First-principles data

At the r2SCAN+rVV10 level, C20H14CdO10 (P-1, #2) shows a second-order elastic constant C44 of 4.9 GPa, a second-order elastic constant C55 of 13.0 GPa, a second-order elastic constant C66 of 11.2 GPa, a second-order elastic constant C14 of -3.1 GPa, a second-order elastic constant C15 of -3.4 GPa and a second-order elastic constant C16 of 9.4 GPa.
According to DFT-r2SCAN, Nb2RhSi2 (C2/m, #12) has a second-order elastic constant C11 of 335 GPa, a second-order elastic constant C12 of 177 GPa, a second-order elastic constant C13 of 126 GPa, a second-order elastic constant C22 of 302 GPa, a second-order elastic constant C23 of 166 GPa and a second-order elastic constant C33 of 370 GPa.
At the DFT-r2SCAN level, Pt2PdGe (C2/m) shows a second-order elastic constant C44 of 61.0 GPa, a second-order elastic constant C55 of 82.4 GPa, a second-order elastic constant C66 of 47.3 GPa, a second-order elastic constant C15 of -18.9 GPa, a second-order elastic constant C25 of -8.0 GPa and a second-order elastic constant C35 of -10.0 GPa.
According to DFT-r2SCAN, NaI3O8 (P-4, #81) has a second-order elastic constant C16 of -0.8 GPa.
At the r2SCAN+U level, SrMo3(BO3)4 (P1) shows a second-order elastic constant C44 of 43.8 GPa, a second-order elastic constant C55 of 38.6 GPa, a second-order elastic constant C66 of 44.1 GPa, a second-order elastic constant C14 of -2.9 GPa, a second-order elastic constant C15 of -14.9 GPa and a second-order elastic constant C16 of -19.1 GPa.
At the DFT-r2SCAN level, SrCuZn(PO4)2 (P-1) shows a second-order elastic constant C24 of -15.7 GPa, a second-order elastic constant C25 of 12.8 GPa, a second-order elastic constant C26 of 13.5 GPa, a second-order elastic constant C34 of -1.7 GPa, a second-order elastic constant C35 of 17.0 GPa and a second-order elastic constant C36 of 4.0 GPa.
At the DFT-r2SCAN level, Ag5Se2F2 (C2/m) shows a second-order elastic constant C44 of 7.3 GPa, a second-order elastic constant C55 of 28.1 GPa, a second-order elastic constant C66 of 1.4 GPa, a second-order elastic constant C15 of 3.4 GPa, a second-order elastic constant C25 of 11.7 GPa and a second-order elastic constant C35 of 6.8 GPa.
At the DFT-r2SCAN level, Y3FeSi3 (C2/m, #12) shows a second-order elastic constant C44 of 79.8 GPa, a second-order elastic constant C55 of 55.9 GPa, a second-order elastic constant C66 of 74.9 GPa, a second-order elastic constant C15 of -8.1 GPa, a second-order elastic constant C25 of 0.8 GPa and a second-order elastic constant C35 of 1.1 GPa.
According to DFT-r2SCAN, K2Pt(CN)4Cl2 (P21/c, #14) has a second-order elastic constant C46 of -0.1 GPa.
At the DFT-r2SCAN level, YSc2Zn9 (R-3m, #166) shows a second-order elastic constant C11 of 156 GPa, a second-order elastic constant C12 of 59.6 GPa, a second-order elastic constant C13 of 55.4 GPa, a second-order elastic constant C33 of 173 GPa, a second-order elastic constant C44 of 58.6 GPa and a second-order elastic constant C14 of 0.3 GPa.
At the r2SCAN+rVV10 level, TiBi4 (P4/mcc, #124) shows a second-order elastic constant C11 of 57.9 GPa, a second-order elastic constant C12 of 7.3 GPa, a second-order elastic constant C13 of 34.9 GPa, a second-order elastic constant C33 of 89.3 GPa, a second-order elastic constant C44 of 23.3 GPa and a second-order elastic constant C66 of 10.7 GPa.
At the DFT-r2SCAN level, CaIrGa6 (P4/mmm) shows a second-order elastic constant C11 of 129 GPa, a second-order elastic constant C12 of 43.4 GPa, a second-order elastic constant C13 of 69.8 GPa, a second-order elastic constant C33 of 126 GPa, a second-order elastic constant C44 of 32.9 GPa and a second-order elastic constant C66 of 30.0 GPa.
At the r2SCAN+U level, MnVP2O7 (C2) shows a second-order elastic constant C11 of 243 GPa, a second-order elastic constant C12 of 67.1 GPa, a second-order elastic constant C13 of 93.5 GPa, a second-order elastic constant C22 of 196 GPa, a second-order elastic constant C23 of 120 GPa and a second-order elastic constant C33 of 188 GPa.
According to DFT-r2SCAN, Ba(OCN)I (Pnma) has a second-order elastic constant C11 of 43.4 GPa, a second-order elastic constant C12 of 19.4 GPa, a second-order elastic constant C13 of 19.0 GPa, a second-order elastic constant C22 of 47.2 GPa, a second-order elastic constant C23 of 23.0 GPa and a second-order elastic constant C33 of 56.9 GPa.
At the DFT-r2SCAN level, YRhSn2 (Cmcm, #63) shows a second-order elastic constant C44 of 29.0 GPa, a second-order elastic constant C55 of 77.3 GPa and a second-order elastic constant C66 of 33.8 GPa.
At the r2SCAN+rVV10 level, TeSe2 (C2, #5) shows a second-order elastic constant C11 of 23.7 GPa, a second-order elastic constant C12 of 10.5 GPa, a second-order elastic constant C13 of 23.8 GPa, a second-order elastic constant C22 of 27.3 GPa, a second-order elastic constant C23 of 21.0 GPa and a second-order elastic constant C33 of 79.8 GPa.
According to r2SCAN+rVV10, C16H11CdIN2O (P-1, #2) has a second-order elastic constant C11 of 21.0 GPa, a second-order elastic constant C12 of 6.0 GPa, a second-order elastic constant C13 of 7.1 GPa, a second-order elastic constant C22 of 21.9 GPa, a second-order elastic constant C23 of 7.3 GPa and a second-order elastic constant C33 of 18.4 GPa.
At the r2SCAN+rVV10 level, MgMo6Te6 (C2/m, #12) shows a second-order elastic constant C11 of 42.3 GPa, a second-order elastic constant C12 of 12.9 GPa, a second-order elastic constant C13 of 16.0 GPa, a second-order elastic constant C22 of 209 GPa, a second-order elastic constant C23 of 20.5 GPa and a second-order elastic constant C33 of 67.8 GPa.
According to DFT-r2SCAN, Ti3Mn4Si4 (Immm, #71) has a second-order elastic constant C11 of 201 GPa, a second-order elastic constant C12 of 98.8 GPa, a second-order elastic constant C13 of 108 GPa, a second-order elastic constant C22 of 278 GPa, a second-order elastic constant C23 of 53.9 GPa and a second-order elastic constant C33 of 273 GPa.
At the DFT-r2SCAN level, Ag2ZnF4 (Pbam, #55) shows a second-order elastic constant C44 of 18.0 GPa, a second-order elastic constant C55 of 14.1 GPa and a second-order elastic constant C66 of 19.5 GPa.
According to DFT-r2SCAN, Ba3Lu2O6 (I4/mmm, #139) has a second-order elastic constant C11 of 147 GPa, a second-order elastic constant C12 of 96.1 GPa, a second-order elastic constant C13 of 59.8 GPa, a second-order elastic constant C33 of 149 GPa, a second-order elastic constant C44 of 39.5 GPa and a second-order elastic constant C66 of 68.9 GPa.
At the r2SCAN+rVV10 level, Cd2Zn2TeSe3 (C2, #5) shows a second-order elastic constant C11 of 81.1 GPa, a second-order elastic constant C12 of 48.2 GPa, a second-order elastic constant C13 of 37.9 GPa, a second-order elastic constant C22 of 74.0 GPa, a second-order elastic constant C23 of 49.4 GPa and a second-order elastic constant C33 of 85.0 GPa.
At the DFT-r2SCAN level, CuZn3 (P63/mmc) shows a second-order elastic constant C11 of 180 GPa, a second-order elastic constant C12 of 82.8 GPa, a second-order elastic constant C13 of 76.4 GPa, a second-order elastic constant C33 of 219 GPa and a second-order elastic constant C44 of 62.9 GPa.
At the r2SCAN+rVV10 level, 1T-PtS2 shows a second-order elastic constant C11 of 212 GPa, a second-order elastic constant C12 of 64.3 GPa, a second-order elastic constant C13 of 27.1 GPa, a second-order elastic constant C33 of 23.4 GPa, a second-order elastic constant C44 of 25.7 GPa and a second-order elastic constant C14 of -15.6 GPa.